Calculated properties

- A-type holmia: PBEsol+SOC (remark: not the ground state) magnetic moment per formula unit 7.75 μB
- Mg2Rh3Al in P-3m1: r²SCAN magnetic moment 0.00 μB per formula unit
- SrZnOTe in P63mc: HSE06+D3 total spin moment per formula unit 0.00 μB
- TiW2O6 in P21/c: r²SCAN net magnetic moment per formula unit 0.00 μB